## monoclinic KTiSbO5 (Cc)
DFT-r2SCAN results
net magnetic moment: 0.00 μB/formula unit

## hexagonal Ti-Mn compound TiMn2 (P63/mmc)
BLYP results
remark: doubtful
net magnetic moment: 0.01 μB per formula unit

## monoclinic PtO(SO4) (P21/c)
r²SCAN+rVV10 results
magnetic moment: 0.00 μB per formula unit

## HfB2O5 (Pnnm)
DFT-r2SCAN results
magnetic moment: 0.00 μB per formula unit

## hexagonal K3Ta3O6(BO3)2 (P-62m)
r²SCAN+rVV10 results
total spin moment: 0.00 μB per formula unit

## trigonal W7Sb8Se14 (P3)
r²SCAN+D4 results
magnetic moment: 0.00 μB per formula unit

## cubic Fe-Co-Pd compound FeCo2Pd (Fm-3m)
DFT-r2SCAN results
total magnetic moment: 7.1 μB/formula unit

## cubic BaInNb2O6 (barium indium niobium oxide) (Fm-3m)
DFT-r2SCAN results
total spin moment: 0.00 μB/formula unit

## trigonal BaGa4O7 (barium gallium oxide) (P312)
DFT-r2SCAN results
net magnetic moment: 0.00 μB/formula unit

## rhombohedral Ni-Pt-Sn compound Ni2PtSn4 (R-3m)
DFT-r2SCAN results
total magnetic moment per formula unit: 0.00 μB

## tetragonal Al4SiC4 (I-42m)
DFT-r2SCAN results
total spin moment: 0.00 μB per formula unit

## Cs2V4O11 (Pmm2)
r²SCAN+rVV10 results
magnetic moment: 0.00 μB per formula unit

## orthorhombic VNbO4 (vanadium niobium oxide) (Cmmm)
DFT-PBE results
remark: other calculations of this phase find no net moment
total spin moment: 1.83 μB per formula unit

## rhombohedral BiFeO3
DFT-PBE results
remark: not the ground state
magnetic moment per formula unit: 3.73 μB

## CoAl (Pnma)
DFT (LDA) results
total spin moment per formula unit: 0.29 μB

## hexagonal LiSc3Al3Ge2 (lithium scandium aluminum germanide) (P-62m)
DFT-PBEsol results
magnetic moment: 0.00 μB per formula unit

## ZrFeSb (P63mc)
HISS results
remark: other calculations of this phase find no net moment
magnetic moment per formula unit: 1.97 μB

## KYTa2O7 (I-4m2)
DFT-HSE06 results
total spin moment: 0.00 μB per formula unit

## Ta7Re3Ni6B2 (Amm2)
DFT-PBE results
total spin moment: 0.00 μB/formula unit

## orthorhombic Ti-Nb-Co-Ga compound Ti2NbCo6Ga3 (Immm)
r²SCAN+rVV10 results
remark: another spin order may be lower
total spin moment: 4.02 μB/formula unit

## orthorhombic CsBaPS4 (Pnma)
DFT-r2SCAN results
net moment m per formula unit: 0.00 μ_B

## MnPdAs2 (P-3m1)
DFT-r2SCAN results
magnetic moment per formula unit: 0.00 μB

## hexagonal Ca3(CN2)S2 (P63/mmc)
DFT-r2SCAN results
total magnetic moment: 0.00 μB per formula unit

## RbAg2As (I41/amd)
HSEsol results
net moment: 0.00 μB/formula unit

## trigonal Co-Ni compound Co2Ni (P-3m1)
DFT (LDA) results
net moment m per formula unit: 3.72 μ_B

## triclinic Mg7GeV15O31(OH) (P1)
r²SCAN+U results
remark: the magnetic order is undecided
total spin moment: 6.00 μB per formula unit

## hexagonal BiW3Se6 (bismuth tungsten selenide) (P-6m2)
DFT-r2SCAN results
magnetic moment per formula unit: 0.00 μB

## Rh3TlB (Pm-3m)
DFT-r2SCAN results
net moment: 0.00 μB/formula unit

## SrPdHg4 (Cmcm)
DFT-r2SCAN results
magnetic moment per formula unit: 0.00 μB

## scheelite-type BaWO4 (I41/a)
DFT-HSE06 results
net magnetic moment: 0.00 μB/formula unit

## La2Pd5Ge2 (R-3m)
DFT-r2SCAN results
total spin moment: 0.00 μB per formula unit

## monoclinic Ba-Pt-Bi compound Ba3Pt4Bi4 (C2/m)
DFT-r2SCAN results
total magnetic moment per formula unit: 0.00 μB